Calculated properties

r2SCAN+rVV10 predicts that Pb2UCl8 (space group C2/m) has a unit cell volume of 651.4 Å³ and a number of atoms in the cell of 22. MACE-MPA-0 (machine-learned potential) predicts that zinc-blende AlP has a unit cell volume of 165.4 Å³, a number of formula units Z of 4 and a volume per atom of 20.68 Å³. HSEsol gives Ag6Mo10O33 (space group P-1) (remark: it relaxed far from the starting structure) a unit cell volume of 661.5 Å³ and a number of atoms in the cell of 49. DFT-PBEsol gives K2Pt3Te4 (space group Fmmm) a unit cell volume of 1055 Å³ and a number of formula units Z of 4. DFT-PBE gives CdSiN2 (space group R3m) a unit cell volume (hexagonal axes, 12 atoms) of 152.2 Å³ and a volume per atom of 12.69 Å³. DFT-PBEsol predicts that Ca2Pd2Ge (space group Fdd2) has a unit cell volume of 840.4 Å³ and a number of atoms in the cell of 40. hybrid DFT (HSE06) gives Lu3InO6 (space group R3) a unit cell volume (hexagonal axes, Z = 3) of 404.4 Å³. MACE-MPA-0 (machine-learned potential) gives MgCN2 (space group R-3m) a unit cell volume (hexagonal axes) of 138.2 Å³, a number of atoms in the cell of 12 and a volume per atom of 11.52 Å³. DFT-PBEsol gives Ni2GeSi (space group Pmc21) a unit cell volume of 99.80 Å³, a number of formula units Z of 2 and a volume per atom of 12.47 Å³. DFT (r2SCAN) gives ZnTe (space group P63/mmc) a unit cell volume of 94.73 Å³ and a number of formula units Z of 2. revPBE predicts that tetragonal PbTiO3 (space group P4mm) (remark: it relaxed far from the starting structure) has a unit cell volume (Z = 1) of 73.75 Å³ and a volume per atom of 14.75 Å³. DFT (r2SCAN) gives GdVRu4Si3 (space group P4/nmm) a unit cell volume of 269.5 Å³, a number of formula units Z of 2 and a volume per atom of 14.97 Å³.